First-principles data

Within DFT-r2SCAN, Ca1 Pt1 Si1 (space group P21/c) is found to have a total magnetization per formula unit of 0.00 μB.
Within DFT-r2SCAN, Co3 Lu1 Sc1 Ti1 (space group C2/m) (remark: doubtful; another spin order may be lower) is found to have a total magnetization per formula unit of 1.46 μB.
FeRuIr2 (space group P4/mmm) was studied in DFT-r2SCAN, where its total magnetization per formula unit equals 0.00 μB.
Within DFT (LDA), C5 Nb2 Ta4 (space group C2/m) is found to have a total magnetization per formula unit of 0.00 μB.
Br2 Nb1 O1 (space group C2/m) was studied in r2SCAN+D4, where its total magnetization per formula unit equals 0.00 μB.
Within r2SCAN-L, Nd1 Pt3 Rh2 (space group Cmmm) (remark: another spin order may be lower) is found to have a total magnetization per formula unit of 3.05 μB.
B8 Cr1 Mn1 (space group P2/m) was studied in WC, where its total magnetization per formula unit equals 0.60 μB.
quadruple perovskite LaCu3Ru4O12 was studied in DFT-r2SCAN, where its total magnetization per formula unit equals 4.0 μB.
Mn4AsPo2 (space group I4/mmm) was studied in DFT-r2SCAN, where its total magnetization per formula unit equals 0.00 μB.
B1 Na3 P2 (space group R-3c) was studied in r2SCAN+rVV10, where its total magnetization per formula unit equals 0.00 μB.
Br6 Cd1 Cs2 Ge1 (space group P4mm) was studied in DFT-r2SCAN, where its total magnetization per formula unit equals 0.00 μB.
Within r2SCAN+U, La4 O9 Zn3 (space group Cc) is found to have a total magnetization per formula unit of 0.00 μB.